DFT results

| Formula | Symmetry | Method | CBM effective mass [m_0] |
|---|---|---|---|
| AgGeTeO₆ | C2/c, monoclinic | r2SCAN meta-GGA | 3.20 |
| ferrous mercury thiocyanate | I4̄, tetragonal | r2SCAN meta-GGA | 1.90 |